Calculated properties

La<sub>4</sub>Ni<sub>3</sub>Sn<sub>8</sub> (Pmm2, no. 25) by r²SCAN+rVV10 -> energy of formation -0.74 eV/atom
Ba<sub>2</sub>MgBiSb (Cmc2<sub>1</sub>, no. 36), at 300 K by r²SCAN+rVV10 -> median free path (heat carriers) 29 nm, median speed (heat carriers) 1.4 km/s, median lifetime (heat carriers) 17 ps
Im-3m Li(110) on Fm-3m Ac(111), fit 3 by r²SCAN+rVV10 -> work of separation 1.14 J/m², shortest distance across 3.25 Å, contact potential 0.0975 eV
Al<sub>8</sub>PAs<sub>5</sub>Sb<sub>2</sub> (R3m, no. 160), +0.5% biaxial strain in the (11-20) plane by r²SCAN -> hole mass (harmonic mean over directions) 0.293 m_e, energy relative to the unstrained cell 0.566 meV/atom, mean in-plane stress, positive in tension 0.755 GPa
CaMgMo<sub>2</sub>N<sub>6</sub> (P1, no. 1) by vdW-DF -> mean electron mass 0.76 m_e
C<sub>18</sub>H<sub>20</sub>N<sub>2</sub>S<sub>2</sub> (P-1, no. 2) by r²SCAN+rVV10 -> nearest neighbours (C–H) 1.08 Å, nearest neighbours (C–N) 1.27 Å, nearest neighbours (C–C) 1.39 Å, nearest neighbours (C–S) 1.77 Å
La<sub>2</sub>Zr<sub>2</sub>O<sub>7</sub> (110) [Fd-3m]/Cu<sub>2</sub>O (110) [Pn-3m] heterojunction by r²SCAN+rVV10 with HSE06 band edges -> valence offset (film less substrate) -2.30 eV, conduction offset (film less substrate) 1.29 eV
BaIrGa<sub>2</sub> (R-3m, no. 166) by r²SCAN -> resistivity times mean free path, ρλ (in the basal plane) 9.268 10⁻¹⁶ Ω m², resistivity times mean free path, ρλ (along c) 42.72 10⁻¹⁶ Ω m²
Co<sub>2</sub>PtNi (I4/mmm, no. 139) by AM05 -> net moment 1.15 μB/atom
BaSr<sub>2</sub>AlO<sub>4</sub>F (I4/mcm, no. 140), Sr-site vacancy by r²SCAN with HSE06 band edges (remark: further charges may be stable) -> transition level above valence band (-1/-2) 1.62 eV, transition level below conduction band (-1/-2) 4.49 eV
Cs<sub>2</sub>Tl<sub>2</sub>NiPdSe<sub>4</sub> (Pmn2<sub>1</sub>, no. 31), 2 + 2 superlattice by r²SCAN-L -> mean electron mass 0.69 m_e
TiCoCu (P4/nmm, no. 129) by r²SCAN (remark: doubtful: it includes the strain energy of another functional's geometry) -> energy relative to the Cmcm structure 3.63 meV/atom
Sr<sub>2</sub>RhNbO<sub>6</sub> (R-3, no. 148) by r²SCAN -> bulk over shear modulus 3.46, longitudinal sound speed 6.42 km/s, transverse sound speed 2.93 km/s, mean sound speed 3.30 km/s, Debye temperature 424 K, minimum lattice thermal conductivity 1.3 W/(m K)
La<sub>3</sub>PbO (Pm-3m, no. 221) by Eliashberg theory (on r²SCAN's linear response, with PBEsol's spin-orbit correction) -> Sommerfeld coefficient γ in r2SCAN, with any correction for spin-orbit coupling 17.30 mJ/(mol K²), superconducting temperature by anisotropic Eliashberg theory in r2SCAN, with any correction for spin-orbit coupling 3.3 K, electron-phonon coupling λ 0.71, superconducting temperature by isotropic Eliashberg theory 3.2 K, spread of the superconducting gap over the Fermi surface in r2SCAN, with any correction for spin-orbit coupling 20 %, London penetration depth without defects 56.5 nm
Na2LaAtO6 (R-3) by r²SCAN -> energy above hull 50 meV/atom, density 5.54 g/cm³, formation energy with spin-orbit coupling -1.578 eV/atom
Rb2SnPbAsBi (P3m1), P3m1 order with 50% unlike pairs by GGA-PBEsol -> energy relative to the P3m1 order with 0% unlike pairs 2.959 meV/atom